At the r²SCAN+rVV10 level, Ga2Ca2O2Se3 (P-3m1) (evaluated at temperature T = 600 K) shows a median speed (heat carriers along the best direction) of 2.0 km/s and a median lifetime (heat carriers along the best direction) of 9.3 ps. At the r2SCAN meta-GGA level, MgGeTeO6 (P-31c) (evaluated at temperature T = 300 K) shows a median speed (heat carriers along the worst direction) of 2.2 km/s and a median lifetime (heat carriers along the worst direction) of 14 ps. According to r²SCAN+rVV10, ZnBiO2F (P4mm) (evaluated at temperature T = 300 K) has a median speed (heat carriers along the best direction) of 1.9 km/s and a median lifetime (heat carriers along the best direction) of 6.3 ps. According to r2SCAN meta-GGA, BaCaP4O12 (P21/c) (at 300 K) has a median speed (heat carriers) of 1.9 km/s. According to r2SCAN meta-GGA, TlMnAs3S6 (P31c) (at 300 K) has a median speed (heat carriers along the best direction) of 1.5 km/s and a median lifetime (heat carriers along the best direction) of 2.9 ps. According to r2SCAN meta-GGA, SmPS (Pnma) (evaluated at temperature T = 300 K) has a median speed (heat carriers along the best direction) of 1.9 km/s and a median lifetime (heat carriers along the best direction) of 12 ps. At the r2SCAN meta-GGA level, Ac3O4I (P4/mmm) (at 600 K) shows a median speed (heat carriers along the best direction) of 1.6 km/s and a median lifetime (heat carriers along the best direction) of 3.0 ps. According to r2SCAN meta-GGA, CaZrO3 (calcium zirconium oxide) (Cmcm) (evaluated at temperature T = 600 K) has a median speed (heat carriers along the best direction) of 4.0 km/s and a median lifetime (heat carriers along the best direction) of 0.95 ps.